First-principles data

Compound & Symmetry & Theory & Cell volume per atom [Å³/atom] \\
\hline
ScTiGa2 & P4/mmm, No. 123 & DFT-r2SCAN & 17 \\
LaYIn2 & Fm-3m & DFT-r2SCAN & 29 \\